Task: estimate the HSE06+BSE result for vacancy-ordered double perovskite Cs₂HfI₆.
Answer: binding energy of the lowest direct exciton 1.158 eV and energy of the lowest bright exciton 2.452 eV

Task: estimate the HSE06+BSE result for LaHfBiO₆ in P312, no. 149 (remark: doubtful).
Answer: binding energy of the lowest direct exciton 0.806 eV and refractive index at 589 nm with excitons 2.166

Q: What does G0W0+BSE give for K₂NaInF₆ in Fm-3m, no. 225?
A: The binding energy of the lowest direct exciton is 2.203 eV, the energy of the lowest bright exciton is 7.906 eV and the refractive index at 589 nm with excitons is 1.421.

Experimentally, unstrained SrO (rock-salt, Fm-3m) has a refractive index of 1.87 (at 589 nm).
Q: What does HSE06+BSE give for B1 SrO (+2.25% uniaxial strain along [001])?
A: The binding energy of the lowest direct exciton is 0.434 eV, the energy of the lowest bright exciton is 4.379 eV and the refractive index at 589 nm with excitons is 2.072.

Task: estimate the HSE06+BSE result for alpha-V₂O₅.
Answer: binding energy of the lowest direct exciton 1.320 eV and energy of the lowest bright exciton 2.974 eV

Q: What does HSE06+BSE give for Ca₂NH in R3m, no. 160?
A: The binding energy of the lowest direct exciton is 0.518 eV and the energy of the lowest bright exciton is 2.554 eV.

Q: What does HSE06+BSE give for LaFCl₂ in P6₃/mmc, no. 194 (+1.6% biaxial strain in the (0001) plane) (remark: doubtful)?
A: The binding energy of the lowest direct exciton is 1.412 eV, the energy of the lowest bright exciton is 4.745 eV and the refractive index at 589 nm with excitons is 1.837.

Q: What does HSE06+BSE give for K3F2Cl in Immm?
A: The binding energy of the lowest direct exciton is 1.454 eV, the energy of the lowest bright exciton is 5.156 eV and the refractive index at 589 nm with excitons is 1.562.